First-principles data

[r²SCAN+rVV10] Ba3B2S6 (No. 15): electric field gradient V_zz at B = 2.49 ×10²¹ V/m², boron electric field gradient (EFG) asymmetry parameter = 0.06, size of the B NMR quadrupolar coupling C_Q = 2.44 MHz, highest zero-field quadrupole resonance frequency of the B nuclei = 1.22 MHz